DFT results

Q: What does r2SCAN meta-GGA give for Sc3Cu (space group Pnma)?
A: The cell volume is 334.7 Å³, the number of formula units Z is 4 and the volume per atom is 20.92 Å³.

Q: What does r2SCAN+rVV10 give for TiMo2S6 (space group P-31m)?
A: The cell volume (9 atoms) is 163.3 Å³.

Task: estimate the r2SCAN+rVV10 result for BaCa2O6 (space group C2/c).
Answer: cell volume (Z = 4) 495.7 Å³

Q: What does DFT (PBE) give for In5Sn7 (space group I4mm)?
A: The cell volume is 744.7 Å³ and the number of atoms in the cell is 24.

Q: What does MACE-MPA-0+D3(BJ) (machine-learned potential) give for MgZnSn2O6 (space group Cm)?
A: The cell volume (20 atoms) is 242.1 Å³.

Q: What does vdW-DF-cx give for N2TiV (space group P4/mmm)?
A: The cell volume is 36.12 Å³, the number of atoms in the cell is 4 and the volume per atom is 9.031 Å³.

Q: What does SevenNet-0 (machine-learned potential) give for Ba4LaMg5 (space group P4/mmm)?
A: The cell volume (10 atoms) is 393.7 Å³.

Q: What does PBE+D4 give for As2GaIn2N (space group I-4m2)?
A: The cell volume is 264.8 Å³, the number of atoms in the cell is 12 and the volume per atom is 22.06 Å³.

Q: What does DFT (PBEsol) give for Ba3Ge4 (space group Cmmm)?
A: The cell volume (Z = 8) is 1700 Å³ and the volume per atom is 30.36 Å³.

Q: What does DFT-LDA give for Cl4Hf (space group P2/c)?
A: The cell volume (10 atoms) is 246.6 Å³.

Task: estimate the r2SCAN meta-GGA result for EuRh2Si2 (space group I4/mmm).
Answer: cell volume 170.7 Å³ and number of formula units Z 2

Q: What does SOGGA give for CdPb3S6Sn2 (space group Pm)?
A: The cell volume (12 atoms) is 285.2 Å³.